First-principles data

When lithium yttrium iron hydride (LiYFeH6) (space group F-43m) is calculated with PBE, the total magnetic moment per formula unit is 0.00 μB.
We ran r2SCAN on LaNi4Rh intermetallic (space group Cmmm) and found that its magnetic moment is 2.21 μB/formula unit.